Simulation summary

compound  space group  case  method  remark  net spin moment at charge -3 [μ_B]
monoclinic HfO2  P21/c  Mg on Hf's site next to Si on Hf's site  DFT-HSE06  some electrons of Mg_Hf–Si_Hf(-3) may be the host's own  1